Simulation summary

When Ba6Se3Te2S [C2/m] is calculated with DFT (PBEsol), the unit cell volume (24 atoms) is 882.2 Å³ and the volume per atom is 36.76 Å³.